First-principles data

Task: estimate the r2SCAN result for Hf2V3Ru (R-3m, No. 166).
Answer: EFG tensor eigenvalue Vzz for Hf -5.43 ×10²¹ V/m², ηQ(Hf) 0.00, absolute value of eQV_zz/h at the hafnium nucleus 443 MHz, frequency of the uppermost Hf NQR line 94.9 MHz, EFG tensor eigenvalue Vzz for V -0.57 ×10²¹ V/m² and ηQ(V) 0.85